DFT results

orthorhombic FeSb (iron monoantimonide) (Cmcm)
functional: r2SCAN
crystal density: 7.99 g/cm^3
ΔE vs. competing phases: 90 meV atom⁻¹
E_coh: 3.52 eV per atom
DOS(EF): 0.51 per eV per atom
experiment: FeSb (hexagonal, P63/mmc): density 8.05 g/cm³ (X-ray diffraction)

rhombohedral Bi2Co3O8 (R-3m)
functional: a learned potential, on a structure that the potential relaxed and DFT didn't
mean atomic volume of the structure optimised with a machine-learned potential and not with DFT: 11.90 Å3/atom
MLIP formation energy (MLIP-relaxed structure, no DFT relaxation): -1.145 eV per atom
energy relative to competing phases from a machine-learning potential, on a geometry optimized with the potential but not with DFT: 85 meV atom⁻¹

tetragonal Tl2HgSnS4 (I-42m)
functional: HSE06
formation energy: -0.38 eV per atom

rock-salt SrSe (Fm-3m)
functional: PBEsol
elastic stiffness c44: 21.42 GPa
Poisson's ratio (Voigt–Reuss–Hill average): 0.235
speed of sound (longitudinal, polycrystalline): 4.263 km s⁻¹
polycrystalline transverse sound velocity: 2.508 km s⁻¹
elastic Debye temperature θD: 267.2 K